## orthorhombic MgNi2O3 [Immm]
MACE-MPA-0 (machine-learned potential) results
remark: not the ground state
V/N: 9.6 Å3/atom